Computed values

Within PET-OMAD-S+D3(BJ) (machine-learned potential), ordered In0.5Al0.5P [Pmn21, #31] is found to have a unit cell volume of 177.3 Å³ and a number of atoms in the cell of 8.

Within PBEsol, Cu2ZnPd [Fm-3m] is found to have a unit cell volume (Z = 4) of 202.5 Å³ and a volume per atom of 12.66 Å³.

Within r2SCAN+rVV10, SnRu2Se4 [Pnma] is found to have a unit cell volume (Z = 4) of 590.0 Å³.

CsRb2ReO4 [I-4, #82] was studied in PBEsol, where its cell volume V equals 346.6 Å³, its number of formula units Z equals 2 and its volume per atom equals 21.66 Å³.